DFT results

1. CN3O4Y8 (space group R-3m): DFT-r2SCAN interband ε2 (0.5 eV) 1.8, interband ε2 (0.75 eV) 0.58, interband ε2 (1 eV) 0.31, interband ε2 (1.25 eV) 0.40, interband ε2 (1.5 eV) 0.59, interband ε2 (2 eV) 0.50